r2SCAN meta-GGA gives CrB-type niobium monoboride a mean vibrational wavenumber of the Nb sublattice of 236 1/cm and a mean vibrational wavenumber of the B sublattice of 557 1/cm. r2SCAN meta-GGA gives MnYS₃ [Pnma, #62] a phonon band centre of 200 1/cm, a first-moment Debye temperature of 384 K, a width of the largest phonon bandgap of 0 1/cm, a ZPE of 37.3 meV atom⁻¹ and a specific heat at constant volume at 298 K of 0.476 J/g·K.